Calculated properties

| Compound | Space group | Method | Minimum thorium–selenium bond distance d_min [Å] | Minimum thorium–polonium bond distance d_min [Å] |
|---|---|---|---|---|
| ThPoSe | Pnma | r2SCAN+rVV10 | 2.99 | 3.39 |